Simulation summary

With HSE06+D3, we obtain for GaS2 (P-1) a net magnetic moment of 0.00 μB per formula unit.

With HSE06, we obtain for tetragonal MnFeNi4Ga2 (No. 123) a net magnetic moment of 9.07 μB per formula unit.

With r2SCAN, we obtain for Cs3YF6 (P-1) a net magnetic moment of 0.00 μB per formula unit.

Calculations on CuAu-ordered GaAlAs2 (No. 115) with r2SCAN yield a net magnetic moment of 0.00 μB per formula unit.

With r2SCANh, we obtain for trigonal BaCd2Sb2 (No. 164) a net magnetic moment of 0.00 μB per formula unit.

With HSE06, we obtain for rhombohedral Mn4Si3Ge (No. 146) a net magnetic moment of 9.03 μB per formula unit.

Calculations on CdHgVO4 (Cm) with optB88-vdW (remark: another spin order may be lower) yield a net magnetic moment of 0.99 μB per formula unit.

With r2SCAN+U, we obtain for tetragonal Ca6MoO8 (No. 139) a net magnetic moment of 0.00 μB per formula unit.